PET-MAD-S 1.6 (machine-learned potential) predicts that Rb2Ag2HfSe4 (No. 21) has a volume per atom of 30 Å³ per atom. r²SCAN gives YbCo2Ge2 (I4/mmm) a σ_abs/V for a small spherical nanoparticle in water at λ = 400–700 nm of 17 μm²/μm³ and a σ_abs/V for a small spherical nanoparticle in water at λ = 700–1350 nm of 7.2 μm²/μm³. GGA-PBEsol gives a neutral P-on-N antisite (site 1 of 3) in B5N3P2 (R3m) (40-atom cell) a calculated gap between the highest occupied and lowest unoccupied levels of 0.000 eV. r2SCAN+rVV10 with HSE06 band edges gives AgAlSe2(101) with a Co2MnSn(110) overlayer (remark: this method failed a lab check: a barrier's change between two metals on one substrate) a Schottky barrier to the conduction band of 0.82 eV and a Schottky barrier to the valence band of 1.49 eV. HSE predicts that Li_Cd in MgCd7O8 (No. 156) (site 1b at 1/3 2/3 0.49) (remark: further charges may be stable) has a transition level (-1/+1) above E_v of 0.40 eV and a transition level (-1/+1) below E_c of 1.05 eV. r²SCAN predicts that ScZrP (No. 62) has a d_NN(Sc–P) of 2.64 Å and a d_NN(Zr–P) of 2.75 Å. HSE predicts that Sr3Bi4O9 (No. 1) has a calculated bandgap of 3.2 eV. r2SCAN+rVV10 gives CdPaI2F6 (No. 65) a d_NN(Pa–F) of 2.03 Å, a d_NN(Cd–F) of 2.40 Å and a d_NN(Cd–I) of 2.75 Å. r²SCAN predicts that the (100) surface of GdCoC (P42/mmc) (ending in half a plane of Gd2C over Co2C) has a specific surface energy of 2.3 J/m2. r2SCAN+U predicts that La4Co3FeO12 (No. 2) has a saturation magnetic polarisation J_s of 0.45 T. r²SCAN predicts that In3GaSe6 (No. 146) has a ρ_calc of 5.962 g/cm³, an average nearest-neighbor distance ⟨d_NN⟩ of 2.637 Å, a unit-cell parameter a of 6.828 Å, a c-axis length of 18.38 Å and a mean bond length between the Se site and its 4 nearest neighbours of 2.733 Å. Measurements on Ga0.5In1.5Se3 (alloy, β-In2Se3 type) find a density of 5.42 g/cm³ (X-ray density). a learned potential predicts that Al0.36Si0.36Mg0.28O1.54 glass has a volumetric mass density of 2.646 g/cm³, a number of atoms per unit volume of 78.949 atoms/nm³ and an average cation coordination number of 4.310. r²SCAN predicts that Zr2ZnAl3 (No. 194) has a bare Drude plasma energy of 2.87 eV, a smallest eigenvalue of the unscreened plasma frequency tensor of 2.56 eV, a lowest volume plasmon energy E_p of 16.19 eV, an α_s (opaque sample) of 44 %, a visible light transmission (VLT) through a 10 nm film of 20 % and a hyperbolic window width of 0.00 eV. r2SCAN with HSE06 band edges predicts that the CuSe2/3C-SiC(001) interface (remark: this method failed its lab check) has a Schottky barrier to the valence band of 2.11 eV. r²SCAN gives Sr6HoSc(BO3)6 (R-3) (remark: without LO-TO splitting) an ω_max(Γ) of 1320 cm-1. r2SCAN with HSE06 band edges gives C_N in GaAlN2 (No. 156) (site 1b at 1/3 2/3 0.87) a full width at half maximum of the emission band at room temperature for electron capture at charge 0 of 0.47 eV. r²SCAN predicts that LaCu2Au4 (No. 139) has an ε_2^inter(0.5 eV) of 87, an ε_2^inter(0.75 eV) of 44, an ε_2^inter(1 eV) of 34, an ε_2^inter(1.25 eV) of 35, an ε_2^inter(1.5 eV) of 24 and an ε_2^inter(2 eV) of 13. r²SCAN gives La3Cu2In9 (No. 71) a C11 of 112 GPa, a C12 of 55.6 GPa, a C13 of 37.3 GPa, a C22 of 84.8 GPa, a C23 of 40.1 GPa and a C33 of 104 GPa. r2SCAN+rVV10 gives V2Mo2O11 (No. 2) a magnetic moment of 0.0 Bohr magnetons per atom. r2SCAN+rVV10 gives Cmcm Ca3VN3(100) on Ia-3 In2O3(100) a closest atomic contact across the interface of 2.17 Å. r²SCAN gives Y2Co3Al (No. 166) a Curie temperature of 849 K, a T_MF of 1260 K, a Weiss constant θ of 1260 K and a magnon bandwidth W of 756 meV. MACE-MPA-0 (machine-learned potential) gives Y2Lu2S3O4 (No. 38) a ΔE_f of -3.0 eV/atom. r2SCAN+rVV10 gives the TaB2(0001)/CuBr(110) interface (remark: this method failed a lab check: work of separation) a work of separation W_sep of 2.34 J/m2. r2SCAN+rVV10 gives CuSbF5 (C2/c) a density of states effective mass for electrons of 14 mₑ, an effective density of states for electrons at room temperature of 1.3e+21 cm^-3, a separation between the lowest conduction band and the next one of the same spin of 2.71 eV, an effective mass of a hole (m*_h) of 7.0 mₑ, a m*_DOS,h of 5.1 mₑ and a N_v at room temperature of 2.9e+20 cm^-3. r²SCAN gives Cd3O2S(010) (No. 9) (CdO termination above S) a specific surface energy of 0.6 J/m2. r2SCAN+rVV10 gives K2Pd2NpSe4 (No. 12) a magnitude of the Np spin magnetic moment with spin-orbit coupling of 2.93 μB and a total spin moment (SOC included) of 2.71 μB per formula unit. HSE06 with spin–orbit coupling gives holes in BaMgAsF (No. 129) a Seebeck coefficient α for a doping density of 1e+18/cm³ at 900 K of 710 μV/K, a Seebeck coefficient α for a doping density of 1e+19/cm³ at 900 K of 512 μV/K, a Seebeck coefficient α for a doping density of 1e+20/cm³ at 900 K of 317 μV/K and a Seebeck coefficient α for a doping density of 1e+21/cm³ at 900 K of 141 μV/K. r2SCAN+rVV10 predicts that monolayer MoSe2 in contact with RuAl(110) has an unrelaxed separation energy per unit area of 1.35 J/m2, an interfacial separation d_int of 2.53 Å, a WF of the contact of 4.89 eV and a vacuum level shift on adding the 2D layer of -0.319 eV. r²SCAN predicts that Mn2FeAl (Pmmm) has a DOS at E_F of 0.49 per eV per atom. r2SCAN+U shifted to the HSE06 gap predicts that AgVO(AsO4) (No. 14) has a refractive index at 589 nm normal to the bc plane of 2.03, a n_b(589 nm) of 2.13 and a n_c(589 nm) of 2.27. r2SCAN+rVV10 predicts that RhBr3 (No. 12) has a single-axis rms displacement u_rms (Rh, 298 K) of 0.100 Å and a single-axis rms displacement u_rms (Br, 298 K) of 0.121 Å. r²SCAN gives MgZn2Al3 (No. 71) a number of 3d electrons per zinc atom in filled states of 9.9, a DOS-weighted average of E − E_F over occupied Zn 3d states of -8.06 eV, a number of 3p electrons per aluminum atom in filled states of 2.7 and a DOS-weighted average of E − E_F over occupied Al 3p states of -3.80 eV.